r2SCAN meta-GGA predicts that NiAl2 [I4/mcm] has an energy above the convex hull of 70 meV atom⁻¹, a cohesive energy (E$_{coh}$) of 4.41 eV per atom, a D(E$_{F}$) of 0.35 per eV per atom, a γ$_{bare}$ of 2.46 mJ/(mol K²) and a crystallographic density D$_{x}$ of 4.59 g cm⁻³.